Simulation summary

[hybrid DFT (HSE06)] AgYSe2 (P212121): calculated least direct gap = 2.05 eV
[r²SCAN+U] Ni3F8 (P2): volume = 11.4 Å³ per atom
[r²SCAN+D4] Nb2NF7 (C2/m): net magnetic moment = 0.00 μB per atom
[DFT (PBE)] CrKP2S7 (C2), neutral vacancy on the S sublattice (V_S) (site 4 of 4), 33-atom supercell: net spin moment of the cell = 9 μB, largest spin moment on one atom = 2.626 μB
[r²SCAN+rVV10] 2H-TaLiS2: bulk modulus = 95 GPa
[r²SCAN+rVV10] β-tantalum oxide nitride: density = 11.02 g/cm³, energy above competing phases = -81 meV/atom, cohesive energy = 7.57 eV/atom
[DFT (r2SCAN)] SrCa2As2 (P-3m1): density = 3.45 g/cm³, energy above competing phases = -41 meV/atom, cohesive energy = 3.74 eV/atom
[r²SCAN+rVV10] MnI2 (P-3m1): largest atomic moment = 4.54 μB, magnetisation = 0.00 T, lead of parallel spins over the best other order = -4 meV per magnetic atom [experiment: ordered moment 4.6 μB (trigonal, for Mn, 1.3 K)]